Simulation summary

We ran harmonic phonons (r²SCAN, with PBEsol+U's Born charges) on Na4RuO4 [#87] and found that its wavenumber of the largest imaginary mode at the r²SCAN level (written as negative, 0 if absent) is 0 cm-1, its highest lattice vibrational frequency from the r2SCAN meta-GGA is 702 cm-1, its r2SCAN phonon frequency averaged over all modes is 293 cm-1, its r2SCAN first phonon gap ω_top/ω_bottom (no gap = 1) is 1.06, its DFT-r2SCAN zero point energy is 54.4 meV/atom and its entropy of lattice vibrations at 298 K at the r2SCAN level is 204.3 J/(mol K).